Simulation summary

Q: What does r²SCAN+rVV10 give for body-centered tetragonal In?
A: The unit-cell volume (2 atoms) is 51.58 Å³.

Q: What does GGA-PBEsol give for LaYAl₂O₆ [I4̄2m, No. 121]?
A: The cell volume V is 208.4 Å³, the number of formula units Z is 2 and the volume per atom is 10.42 Å³.

Task: estimate the HSE result for LiF [Pm3̄n, No. 223].
Answer: volume of the unit cell 147.2 Å³ and number of atoms in the cell 12

Task: estimate the DFT-LDA result for LiHg₂AlSe₄ [I4̄, No. 82].
Answer: unit-cell volume (16 atoms) 395.5 Å³ and volume per atom 24.72 Å³

Q: What does GGA-PBE give for BaIn₂Se₄ [Cccm, No. 66]?
A: The cell volume (28 atoms) is 919.2 Å³ and the volume per atom is 32.83 Å³.

Q: What does PET-OMat-S (machine-learned potential) give for Ba2Cd6BiSb [Amm2]?
A: The unit cell volume (20 atoms) is 615.9 Å³ and the volume per atom is 30.80 Å³.

Task: estimate the GGA-PBEsol result for SrAuSn₂ [Cmcm, No. 63].
Answer: unit cell volume 430.7 Å³ and number of formula units Z 4

Q: What does r²SCAN give for Ge₃Sn₃S₂Se₄ [P3̄m1, No. 164]?
A: The conventional cell volume (12 atoms) is 284.6 Å³.

Q: What does r²SCAN+U+rVV10 give for Cu₃O₂(O₂) [P1̄, No. 2]?
A: The cell volume (14 atoms) is 148.5 Å³.

Task: estimate the r²SCAN result for Ta₉O₂₁(AsO₄) [I4̄, No. 82].
Answer: unit cell volume 943.6 Å³, number of atoms in the cell 70 and volume per atom 13.48 Å³

Task: estimate the r²SCAN+U result for Ag₂Mn₃O₈ [C2, No. 5].
Answer: unit cell volume 295.9 Å³ and number of formula units Z 2

Task: estimate the HSE result for Ti₂Se [P6₃/mmc, No. 194].
Answer: unit cell volume (Z = 2) 102.9 Å³

Q: What does r²SCAN+rVV10 give for LaY₂Sb₂ [P4/mbm, No. 127]?
A: The unit cell volume is 293.1 Å³ and the number of formula units Z is 2.

Task: estimate the GGA-PBEsol result for GeSe₂ [P3₁21, No. 152].
Answer: conventional cell volume 234.7 Å³ and number of atoms in the cell 9

Task: estimate the r²SCAN result for Ag₈Au₂Te₅Br₃₀ [P1̄, No. 2].
Answer: conventional cell volume (45 atoms) 1446 Å³

Task: estimate the r²SCAN+rVV10 result for CdZnW₂N₄ [P3m1, No. 156].
Answer: conventional cell volume 89.36 Å³, number of formula units Z 1 and volume per atom 11.17 Å³

Q: What does PET-OMat-S (machine-learned potential) give for In4P2NSb [R3m]?
A: The unit cell volume (hexagonal axes) is 619.5 Å³ and the number of formula units Z is 3.

Task: estimate the GGA-PBEsol result for Ge₄Bi₃SbTe₁₀ [Pm, No. 6].
Answer: cell volume (18 atoms) 562.8 Å³

Task: estimate the PET-OMat-S (machine-learned potential) result for HfLu [P-6m2].
Answer: volume of the unit cell 50.42 Å³, number of formula units Z 1 and volume per atom 25.21 Å³

Q: What does GGA-PBE give for B20 PtAl [P213]?
A: The cell volume V is 119.2 Å³ and the number of formula units Z is 4.

Task: estimate the GGA-PBEsol result for rock-salt InN.
Answer: unit cell volume (8 atoms) 102.5 Å³

Task: estimate the r²SCAN+rVV10 result for BaSr2MgSi2O8 [P-3m1].
Answer: unit cell volume 181.4 Å³ and number of atoms in the cell 14

Task: estimate the rVV10 result for clausthalite (PbSe).
Answer: cell volume (8 atoms) 242.4 Å³

Q: What does r²SCAN+rVV10 give for Y₄Ni₂RuI₂ [P3̄m1, No. 164]?
A: The volume of the conventional unit cell (Z = 1) is 225.0 Å³.